DFT results

[r²SCAN] NiPd3Pt4 in #12: ρ_calc = 16.4 g/cm^3
[r²SCAN] NaNbO3 in #194: ρ_calc = 3.98 g/cm^3, energy above the convex hull of competing phases = 204 meV atom⁻¹, cohesive energy = 5.74 eV per atom [experiment: NaNbO3 (lueshite, Pbcm): density 4.44 g/cm³]
[r2SCAN+rVV10] MgCdTeS in #160: ρ_calc = 4.33 g/cm^3, energy above the convex hull of competing phases = 153 meV atom⁻¹, cohesive energy = 3.14 eV per atom
[r2SCAN+rVV10] amorphous silicon zirconium oxynitride (Si0.93Zr0.07O0.58N0.947) (remark: a learned potential made the glass): density d = 3.05 g/cm^3
[r²SCAN] Sc2WN4 in #51: ρ_calc = 6.16 g/cm^3, cohesive energy = 6.43 eV per atom
[r²SCAN] LiBaZnInF6 in #216: ρ_calc = 5.40 g/cm^3, energy above the convex hull of competing phases = 58 meV atom⁻¹, cohesive energy = 4.29 eV per atom
[r²SCAN] Si2CTe in #113: ρ_calc = 4.10 g/cm^3, energy above the convex hull of competing phases = 141 meV atom⁻¹, cohesive energy = 4.87 eV per atom
[GGA-PBEsol] Cu2Mg7S8 in #164: ρ_calc = 3.21 g/cm^3, energy above the convex hull of competing phases = 39 meV atom⁻¹
[r2SCAN+rVV10] CsPdGa4Ge2 in #123: ρ_calc = 6.58 g/cm^3, cohesive energy = 3.38 eV per atom, N(EF) = 0.366 per eV per atom
[r²SCAN] MgGa2GeN4 in #36: ρ_calc = 5.27 g/cm^3, cohesive energy = 4.47 eV per atom
[r²SCAN] Co10SnB3 in #225: ρ_calc = 8.59 g/cm^3
[r2SCAN+U+rVV10] CuSiO3 in Pmma: ρ_calc = 4.16 g/cm^3, energy above the convex hull of competing phases = 35 meV atom⁻¹
[r2SCAN+rVV10] amorphous Zn0.68W0.2Ge0.12O1.52 (remark: a learned potential made the glass): density d = 5.87 g/cm^3
[r²SCAN] GdBiFe2O6 in #11: ρ_calc = 8.14 g/cm^3, cohesive energy = 5.37 eV per atom
[r²SCAN] LuMgCrS4 in #74: ρ_calc = 4.26 g/cm^3, energy above the convex hull of competing phases = 50 meV atom⁻¹, cohesive energy = 4.70 eV per atom
[r²SCAN] La3Au2Sn4 in #12: ρ_calc = 8.412 g/cm^3, mean nearest-neighbour distance = 2.863 Å, cell length a = 12.11 Å, unit cell dimension b = 4.702 Å, unit-cell parameter c = 9.148 Å, angle between the a and c axes of the conventional cell = 102.9 deg
[r²SCAN] NaPr2NbO6 in P21/c: ρ_calc = 6.04 g/cm^3, energy above the convex hull of competing phases = -5 meV atom⁻¹
[r²SCAN] PtAg3 in #194: ρ_calc = 12.91 g/cm^3, mean nearest-neighbour distance = 2.842 Å, cell length a = 5.719 Å, unit-cell parameter c = 4.710 Å, mean bond length between the Pt site and its 12 nearest neighbours = 2.864 Å
[r2SCAN+rVV10] amorphous Ge0.5S0.31Sb0.19 (remark: a learned potential made the glass): volumetric mass density = 4.582 g/cm^3, tensile modulus = 44.175 GPa, ⟨CN⟩ = 3.193, mean nearest-neighbour bond distance = 2.489 Å, ΔEf = -0.027 eV per atom
[r2SCAN+U] Cs2CoReO6 in #1: ρ_calc = 4.69 g/cm^3, energy above the convex hull of competing phases = 107 meV atom⁻¹
[r²SCAN] Cu4Si in #87: ρ_calc = 8.09 g/cm^3, energy above the convex hull of competing phases = 32 meV atom⁻¹, N(EF) = 0.25 per eV per atom [experiment: Cu4Si (phase not stated): density 7.53 g/cm³]
[r2SCAN+rVV10] CsLa7Al4Si4As2Te2 in #166: ρ_calc = 5.22 g/cm^3, energy above the convex hull of competing phases = 52 meV atom⁻¹, cohesive energy = 4.91 eV per atom, N(EF) = 0.30 per eV per atom
[r²SCAN] NaBaY(BO3)2 in #148: ρ_calc = 4.11 g/cm^3, energy above the convex hull of competing phases = 12 meV atom⁻¹, cohesive energy = 6.35 eV per atom
[r2SCAN+rVV10] HfSb2O4S in #123: ρ_calc = 7.79 g/cm^3, cohesive energy = 5.35 eV per atom
[HSE] TiSiO4 in #216: ρ_calc = 1.908 g/cm^3, mean nearest-neighbour distance = 1.646 Å, cell length a = 7.869 Å, mean bond length between the Ti site and its 4 nearest neighbours = 1.790 Å
[r²SCAN] Ca2Ga2TaN5 in #36, spin polarisation off: ρ_calc = 5.55 g/cm^3, cohesive energy = 5.24 eV per atom
[r2SCAN+rVV10] HfZrSnO5 in #14: ρ_calc = 7.48 g/cm^3
[r2SCAN+rVV10] amorphous Hf0.48Si0.25Zr0.17Al0.1O1.95 (remark: a learned potential made the glass): density d = 6.25 g/cm^3
[r2SCAN+rVV10] AuTaWTe5 in P-1: ρ_calc = 9.52 g/cm^3, energy above the convex hull of competing phases = 54 meV atom⁻¹, cohesive energy = 4.30 eV per atom, N(EF) = 0.39 per eV per atom
[r2SCAN+rVV10] InAlN2 in #33: ρ_calc = 5.57 g/cm^3, energy above the convex hull of competing phases = 10 meV atom⁻¹, cohesive energy = 4.90 eV per atom
[r²SCAN] LaBO3 in #15: ρ_calc = 5.21 g/cm^3, energy above the convex hull of competing phases = 32 meV atom⁻¹, cohesive energy = 7.02 eV per atom [experiment: LaBO3 (high-temperature monoclinic, P21/m): density 5.06 g/cm³ (directly measured density)]
[r²SCAN] amorphous Fe0.57B0.25Hf0.18 (remark: a learned potential made the glass): density d = 9.41 g/cm^3